First-principles data

When moissanite-6H (silicon carbide) (started as P63mc) is calculated with r2SCAN meta-GGA, the energy relative to the zinc blende structure is -0.13 meV/atom.